cubic Rh7Sn (Fm-3m, #225), substitutional In impurity at the Sn site, 1 in 4 by PBEsol (remark: doubtful) -> substitution energy 0.4 eV
hexagonal Mn3SnGe2 (P6/mmm, #191), substitutional Cd impurity at the Sn site, 1 in 6 by r2SCAN -> substitution energy 0.8 eV
monoclinic In4Ga4PSb7 (Pm, #6), substitutional Si impurity at the Ga site (site 1 of 4), 1 in 8 by OFR2 (remark: doubtful: it includes the strain energy of another functional's geometry) -> substitution energy 1.3 eV
monoclinic SnSi2Ge3 (P2_1, #4), substitutional Nb impurity at the Sn site, 1 in 4 by HSE06 (remark: doubtful: it includes the strain energy of another functional's geometry) -> substitution energy 2.5 eV
orthorhombic TiNbW2N4 (Amm2, #38), substitutional C impurity at the N site (next to 2 Nb, 1 Ti and 3 W), 1 in 12 by r2SCAN+rVV10 -> substitution energy 0.5 eV
trigonal WMo2S5Te (P3m1, #156), substitutional Sb impurity at the Te site, 1 in 7 by HSE06 (remark: doubtful: it includes the strain energy of another functional's geometry) -> substitution energy 1.1 eV
orthorhombic Sr2Rh4Sn3Sb (C222, #21), substitutional Pb impurity at the Sn site (5-fold site), 1 in 9 by MS-PBEl (remark: doubtful: it includes the strain energy of another functional's geometry) -> substitution energy 0.9 eV
B1 YN, substitutional Pt impurity at the Y site, 1 in 16 by HSE06 (remark: doubtful: it includes the strain energy of another functional's geometry) -> substitution energy 6.7 eV